First-principles data

crystal  space group  functional  plasma energy [eV]  RMS Fermi velocity [×10⁵ m/s]  ρλ [×10⁻¹⁶ Ω m²]  lowest free-carrier plasma energy [eV]  maximum Drude plasma frequency [eV]  ρλ product along the best axis [×10⁻¹⁶ Ω m²]
Sc2WIr5B2  P4/mbm  DFT-r2SCAN  4.71  4.73  12.0  1.99  7.66  4.93
YPt<sub>7</sub>Bi<sub>2</sub>P<sub>2</sub>  No. 139  DFT-r2SCAN  3.98  6.50  21.6  3.45  4.21  19.6